Computed values

| Formula | Symmetry | Functional | Mean energy of a set of vacancies [eV] |
|---|---|---|---|
| Ti₂Ni₇ | C2/m, no. 12 | r²SCAN | 1.62 |
| La₃Si₂ | P4/mbm, no. 127 | r²SCAN | 1.02 |
| TiNiSi | P6̄2m, no. 189 | r²SCAN | 1.89 |
| PrGa₄ | Imma, no. 74 | r²SCAN | 0.62 |
| Ba₃Zn₂Al | C2/c, no. 15 | r²SCAN | 1.05 |
| ZrPdGa₂ | Cmcm, no. 63 | r²SCAN | 1.10 |
| MnCoGa | I4mm, no. 107 | r²SCAN | 1.20 |